Calculated properties

- Ti2Ag3 (P4/nmm): r²SCAN absorption of a small sphere in water (400 to 700 nm) 17 μm²/μm³, absorption of a small sphere in water (700 to 1350 nm) 4.4 μm²/μm³
- Sc3Zn2Si3 (Cmcm): r²SCAN absorption of a small sphere in water (400 to 700 nm) 13 μm²/μm³, absorption of a small sphere in water (700 to 1350 nm) 6.3 μm²/μm³
- InGa12Al6 (R-3m): r²SCAN absorption of a small sphere in water (400 to 700 nm) 4.5 μm²/μm³, absorption of a small sphere in water (700 to 1350 nm) 1.0 μm²/μm³
- Co4ZnGe6 (I-42m): r²SCAN absorption of a small sphere in water (400 to 700 nm) 8.8 μm²/μm³, absorption of a small sphere in water (700 to 1350 nm) 4.9 μm²/μm³
- CaMg2In3 (P63/mmc): r²SCAN absorption of a small sphere in water (400 to 700 nm) 10 μm²/μm³, absorption of a small sphere in water (700 to 1350 nm) 2.4 μm²/μm³
- AgGa14Al (P4/mmm): r²SCAN absorption of a small sphere in water (400 to 700 nm) 2.1 μm²/μm³, absorption of a small sphere in water (700 to 1350 nm) 0.65 μm²/μm³
- Sc2GaSb (Cmcm): r²SCAN absorption of a small sphere in water (400 to 700 nm) 15 μm²/μm³, absorption of a small sphere in water (700 to 1350 nm) 5.5 μm²/μm³
- HgSn3SbAs (P21/m): r²SCAN+rVV10 absorption of a small sphere in water (400 to 700 nm) 7.1 μm²/μm³, absorption of a small sphere in water (700 to 1350 nm) 1.7 μm²/μm³
- La5Ni5Cu2 (C2/m): r²SCAN absorption of a small sphere in water (400 to 700 nm) 15 μm²/μm³, absorption of a small sphere in water (700 to 1350 nm) 5.3 μm²/μm³
- NbCuGa (I4/mmm): r²SCAN absorption of a small sphere in water (400 to 700 nm) 12 μm²/μm³, absorption of a small sphere in water (700 to 1350 nm) 5.3 μm²/μm³
- La4YP5 (I4/m): r²SCAN+rVV10 absorption of a small sphere in water (400 to 700 nm) 10 μm²/μm³, absorption of a small sphere in water (700 to 1350 nm) 4.7 μm²/μm³
- stannite-type Cu2HgSnS4: r²SCAN absorption of a small sphere in water (400 to 700 nm) 9.6 μm²/μm³, absorption of a small sphere in water (700 to 1350 nm) 3.5 μm²/μm³
- Ba2YPd4Sn3 (P-4m2): r²SCAN absorption of a small sphere in water (400 to 700 nm) 26 μm²/μm³, absorption of a small sphere in water (700 to 1350 nm) 7.7 μm²/μm³
- TiMoCrMn (F-43m): r²SCAN absorption of a small sphere in water (400 to 700 nm) 7.2 μm²/μm³, absorption of a small sphere in water (700 to 1350 nm) 3.9 μm²/μm³
- Nb3B3C (Cmcm): r²SCAN absorption of a small sphere in water (400 to 700 nm) 12 μm²/μm³, absorption of a small sphere in water (700 to 1350 nm) 4.1 μm²/μm³
- Au2AsTe (Cm): r²SCAN+rVV10 absorption of a small sphere in water (400 to 700 nm) 13 μm²/μm³, absorption of a small sphere in water (700 to 1350 nm) 6.2 μm²/μm³
- Fe2Ni9Al (P4/mmm): r²SCAN absorption of a small sphere in water (400 to 700 nm) 12 μm²/μm³, absorption of a small sphere in water (700 to 1350 nm) 3.5 μm²/μm³
- MgTaFe4 (F-43m): r²SCAN absorption of a small sphere in water (400 to 700 nm) 13 μm²/μm³, absorption of a small sphere in water (700 to 1350 nm) 4.1 μm²/μm³
- Sc2MgAl (Fm-3m): r²SCAN absorption of a small sphere in water (400 to 700 nm) 18 μm²/μm³, absorption of a small sphere in water (700 to 1350 nm) 4.2 μm²/μm³
- AcRePO (P4/nmm): r²SCAN absorption of a small sphere in water (400 to 700 nm) 15 μm²/μm³, absorption of a small sphere in water (700 to 1350 nm) 8.7 μm²/μm³
- La6As2PTe3 (C2/m): r²SCAN+rVV10 absorption of a small sphere in water (400 to 700 nm) 7.6 μm²/μm³, absorption of a small sphere in water (700 to 1350 nm) 17 μm²/μm³
- MgHf2C (P63/mmc): r²SCAN absorption of a small sphere in water (400 to 700 nm) 23 μm²/μm³, absorption of a small sphere in water (700 to 1350 nm) 6.0 μm²/μm³
- RuPt7 (Fm-3m): r²SCAN absorption of a small sphere in water (400 to 700 nm) 9.4 μm²/μm³, absorption of a small sphere in water (700 to 1350 nm) 1.6 μm²/μm³
- Sr2Os3B5 (C2): r²SCAN absorption of a small sphere in water (400 to 700 nm) 11 μm²/μm³, absorption of a small sphere in water (700 to 1350 nm) 6.7 μm²/μm³
- BaSr2In2 (P4/mbm): r²SCAN absorption of a small sphere in water (400 to 700 nm) 46 μm²/μm³, absorption of a small sphere in water (700 to 1350 nm) 5.3 μm²/μm³
- CaIr2Al2 (P4/mbm): r²SCAN absorption of a small sphere in water (400 to 700 nm) 17 μm²/μm³, absorption of a small sphere in water (700 to 1350 nm) 7.5 μm²/μm³
- Ta2NiAs (Amm2): r²SCAN absorption of a small sphere in water (400 to 700 nm) 11 μm²/μm³, absorption of a small sphere in water (700 to 1350 nm) 4.2 μm²/μm³
- YRh4In (F-43m): r²SCAN absorption of a small sphere in water (400 to 700 nm) 15 μm²/μm³, absorption of a small sphere in water (700 to 1350 nm) 3.5 μm²/μm³
- La4RhAu3 (Pmm2): r²SCAN absorption of a small sphere in water (400 to 700 nm) 22 μm²/μm³, absorption of a small sphere in water (700 to 1350 nm) 7.1 μm²/μm³
- TiPtBi (R-3m): r²SCAN+rVV10 absorption of a small sphere in water (400 to 700 nm) 11 μm²/μm³, absorption of a small sphere in water (700 to 1350 nm) 3.2 μm²/μm³
- HgBiSb (I4mm): r²SCAN+rVV10 absorption of a small sphere in water (400 to 700 nm) 16 μm²/μm³, absorption of a small sphere in water (700 to 1350 nm) 1.5 μm²/μm³
- Pd7InAs2Te2 (I4/mmm): r²SCAN absorption of a small sphere in water (400 to 700 nm) 18 μm²/μm³, absorption of a small sphere in water (700 to 1350 nm) 3.0 μm²/μm³